Computed values

LDA gives Cl6MnPb in Pmma a conventional cell volume of 378.2 Å³ and a number of atoms in the cell of 16.

r²SCAN+D3(BJ) predicts that S6Sn2Ta in R-3 has a conventional cell volume (hexagonal axes, 27 atoms) of 610.4 Å³.